First-principles data

At the DFT-PBEsol level, As3 Ga3 In1 Sb1 (P1) shows a lowest optical phonon at the zone centre (negative if imaginary) of 43.36 cm⁻¹.
At the DFT-HSE06 level, Ni on Zn's site in Zn3Te2Se (Cc) (site 4a at 0.0 0.24 0.52) shows a transition level above valence band (0/-1) of 1.24 eV and a transition level below conduction band (0/-1) of 0.98 eV.
At the DFT-r2SCAN level, NiPdSi (P-62m) shows a magnetic moment of 0.00 μB/atom.
At the r²SCAN with HSE06 band edges level, an O self-interstitial (O_{i}) in cubic perovskite SrSiO3 (Δμ at the growth limit of lowest defect ΔHf) shows a formation energy with Fermi level in mid gap of 4.20 eV.